| crystal | symmetry | method | highest polar longitudinal frequency [cm-1] | lab value |
|---|---|---|---|---|
| AgAsO$_{3}$ | C2/m | DFT (r2SCAN) | 735 | - |
| CaWF$_{6}$ | R$\bar{3}$ | r2SCAN+U and HSE06 | 632 | - |
| BiGa$_{2}$Se$_{4}$ | P4/nnc | r2SCAN and r2SCAN+rVV10 | 296 | - |
| tetragonal bismuth cobaltate | P4mm | r2SCAN+U and HSE06 | 772 | - |
| KCuO | I4/mmm | DFT (r2SCAN) | 639 | - |
| orthorhombic strontium zirconium oxide | Pnma | DFT (r2SCAN) | 708 | - |
| CoGeTeO$_{6}$ | P$\bar{3}$1c | r2SCAN+U and HSE06 | 752 | - |
| CaCoN$_{3}$ | C2/m | r2SCAN and HSE06 | 1972 | - |
| Ce2O3 | Ia-3 | r2SCAN+U and HSE06 | 540 | - |
| ferrobustamite (Ca$_{5}$FeSi$_{6}$O$_{18}$) | - | r2SCAN+U and HSE06 | 1134 | - |
| KMoP$_{2}$O$_{7}$ | P2$_{1}$/c | r2SCAN+U and HSE06 | 1279 | - |
| BaLa$_{2}$O$_{4}$ | Fd$\bar{3}$m | DFT (r2SCAN) | 492 | - |
| Cd2P3I | C2/c | DFT (r2SCAN) | 438 | - |
| barium monoferrite | Cmc2$_{1}$ | r2SCAN+U and HSE06 | 800 | - |
| PtSiS | Pca2$_{1}$ | DFT (r2SCAN) | 485 | - |
| SrMn$_{2}$F$_{6}$ | C2/m | r2SCAN+U and HSE06 | 482 | - |
| Ca$_{3}$MnN$_{3}$ | Cmcm | r2SCAN and HSE06 | 810 | - |
| double perovskite Ca$_{2}$ScOsO$_{6}$ | - | r2SCAN and HSE06 | 772 | - |
| LiBa$_{2}$ReN$_{4}$ | P2$_{1}$/m | DFT (r2SCAN) | 979 | - |
| Bi3CoO7 | Ama2 | r2SCAN+U | 590 | - |
| BaCu2HfS4 | I222 | DFT (r2SCAN) | 374 | - |
| Ba$_{4}$Mn$_{3}$O$_{10}$ | Cmce | r2SCAN+U and HSE06 | 752 | - |
| scheelite-type yttrium vanadate | I4$_{1}$/a | DFT (r2SCAN) | 920 | - |
| rock-salt calcium sulphide | - | DFT (r2SCAN) | 350 | zone-centre LO phonon = 342 cm⁻¹ |
| double perovskite lanthanum zinc titanate | - | DFT (r2SCAN) | 660 | - |
| BaSr$_{5}$S$_{6}$ | C2/m | r2SCAN and r2SCAN+rVV10 | 289 | - |
| BiF5 | I4/m | r2SCAN and r2SCAN+rVV10 | 627 | - |
| NiVO3 | P-1 | r2SCAN+U and HSE06 | 835 | - |
| In5As3Se3 | Pmm2 | r2SCAN and r2SCAN+rVV10 | 248 | - |
| Ba$_{2}$MnTaO$_{6}$ | I4/mmm | r2SCAN+U and HSE06 | 736 | - |
| Sr2V2O7 | C2/m | DFT (r2SCAN) | 965 | - |
| strontium feldspar (SrAl$_{2}$Si$_{2}$O$_{8}$) | - | DFT (r2SCAN) | 1139 | - |